Computed values

Calculations on CaCuP in No. 194 with PET-OMAD-S (machine-learned potential) yield a unit-cell volume (Z = 2) of 106.9 Å³.

Calculations on LaSbS in No. 44 with r²SCAN yield a unit-cell volume of 320.6 Å³ and a number of atoms in the cell of 12.

With GGA-PBE, we obtain for Ta5NbW6 in Cm a unit-cell volume of 408.3 Å³ and a number of atoms in the cell of 24.

Calculations on Cs₂SnI₂Cl₂ in No. 42 with HSEsol yield a unit-cell volume of 1164 Å³, a number of atoms in the cell of 28 and a volume per atom of 41.56 Å³.

Calculations on SnMoO₅ in No. 14 with r2SCAN+rVV10 yield a unit-cell volume (Z = 8) of 674.8 Å³.

Calculations on MgAg4Ga4 in C2/m with r²SCAN yield a unit-cell volume of 320.6 Å³ and a number of formula units Z of 2.

Calculations on Sr₃Ir₂O₉ in No. 167 with r²SCAN yield a unit-cell volume (hexagonal axes, Z = 6) of 1093 Å³ and a volume per atom of 13.01 Å³.

With r²SCAN, we obtain for MnRu₂RhGa₂ in No. 12 (remark: not the ground state) a unit-cell volume of 323.7 Å³ and a number of atoms in the cell of 24.

Calculations on MnFe₂Pd₄Ni₅ in No. 25 with GGA-PBEsol yield a unit-cell volume (12 atoms) of 147.2 Å³ and a volume per atom of 12.27 Å³.

Calculations on PbMgGe₂Cl₈ in No. 2 with r2SCAN+rVV10 yield a unit-cell volume (Z = 1) of 318.6 Å³.

Calculations on Rb₂AgTeH in No. 123 with vdW-DF2 yield a unit-cell volume (5 atoms) of 163.3 Å³.

With GGA-PBEsol, we obtain for SbTe₄ in No. 124 a unit-cell volume of 310.6 Å³ and a number of atoms in the cell of 10.

With r²SCAN, we obtain for MgHf₅N₆ in No. 12 a unit-cell volume (Z = 2) of 272.6 Å³ and a volume per atom of 11.36 Å³.

With GFN1-xTB (tight binding), we obtain for GeTi3O8 in P312 a unit-cell volume (24 atoms) of 494.9 Å³ and a volume per atom of 20.62 Å³.

With r²SCAN, we obtain for full-Heusler TiFe₂Ge in No. 225 a unit-cell volume of 188.6 Å³, a number of formula units Z of 4 and a volume per atom of 11.79 Å³.

With GGA-PBEsol, we obtain for ZrTi₂Si₃ in No. 139 a unit-cell volume of 401.4 Å³ and a number of formula units Z of 4.